Simulation summary

Within HSE06, La₃FeBi in R3m, #160 is found to have a cell volume (hexagonal axes) of 437.8 Å³ and a number of atoms in the cell of 15.